Calculated properties

PBEsol predicts that Se1 Sr6 Te5 (C2/m, #12) has a cell volume V (Z = 2) of 839.2 Å³.

r2SCAN gives Ca1 Ga6 Pd4 (P-6m2, #187) a cell volume V of 187.0 Å³ and a number of atoms in the cell of 11.

PBEsol predicts that Co1 Mg2 Zn3 (R-3m, #166) has a cell volume V (hexagonal axes, Z = 3) of 264.4 Å³.

rev-vdW-DF2 gives Pt3 Se8 Ti1 (P2/m, #10) a cell volume V of 255.2 Å³ and a number of atoms in the cell of 12.

r2SCAN+D3(BJ) predicts that Se8 Sn1 Ti2 Zr1 (C2/m, #12) has a cell volume V (Z = 2) of 577.0 Å³.

r2SCAN gives Ba1 Ca1 Hf1 O6 Ti1 (F-43m, #216) a cell volume V (40 atoms) of 522.5 Å³.

PBE predicts that TiO2-II (Pbcn) has a cell volume V of 126.0 Å³ and a number of atoms in the cell of 12.

PBEsol predicts that SnCdS2 (P4/mmm) has a cell volume V of 86.31 Å³, a number of atoms in the cell of 4 and a volume per atom of 21.58 Å³.

MACE-MPA-0+D3(BJ) (machine-learned potential) predicts that Cd1 O4 Pb1 Zn1 (Pmma, #51) has a cell volume V of 193.2 Å³ and a number of formula units Z of 2.

optB88-vdW predicts that CaYC4 (Cmmm) has a cell volume V of 174.7 Å³ and a number of formula units Z of 2.

BEEF-vdW gives Al7 Cu6 Ni1 (P2/m, #10) a cell volume V (14 atoms) of 186.0 Å³.

r2SCAN+rVV10 predicts that h-boron nitride has a cell volume V of 35.04 Å³, a number of atoms in the cell of 4 and a volume per atom of 8.760 Å³.

SOGGA11 gives Ba2 Co1 Mn2 Ni1 P4 (C222, #21) a cell volume V (Z = 2) of 377.7 Å³.

r2SCAN predicts that Pd1 V1 (P4/mmm, #123) has a cell volume V of 27.83 Å³ and a number of formula units Z of 1.

rVV10 gives Hf2 Re1 S4 Se4 Ta1 (C2/m, #12) a cell volume V of 529.8 Å³, a number of formula units Z of 2 and a volume per atom of 22.08 Å³.

rMS-RPBEl gives As3 In4 N1 (Pmm2, #25) a cell volume V of 202.1 Å³, a number of atoms in the cell of 8 and a volume per atom of 25.26 Å³.

PBE gives Pr5V2As6 (Pbam) a cell volume V of 658.3 Å³ and a number of formula units Z of 2.

PET-OMat-S (machine-learned potential) gives C2 Mo1 Nb1 (P-6m2, #187) a cell volume V of 44.21 Å³ and a number of formula units Z of 1.

r2SCAN predicts that Be2 Hg1 O6 Zn3 (P3m1, #156) has a cell volume V of 128.9 Å³ and a number of formula units Z of 1.

rVV10 predicts that Br1 P1 Ti1 (P-6m2, #187) has a cell volume V of 140.9 Å³ and a number of atoms in the cell of 6.

PBE predicts that La1 Rh1 (Cmcm, #63) has a cell volume V (Z = 4) of 191.4 Å³.

r2SCAN+rVV10 predicts that La2GeCl2 (R-3m) has a cell volume V (hexagonal axes) of 459.0 Å³, a number of formula units Z of 3 and a volume per atom of 30.60 Å³.

r2SCAN predicts that In1 P1 Y2 (R-3m, #166) has a cell volume V (hexagonal axes) of 315.7 Å³ and a number of formula units Z of 3.

r2SCAN+rVV10 predicts that chalcopyrite BeGeP2 has a cell volume V of 277.6 Å³ and a number of formula units Z of 4.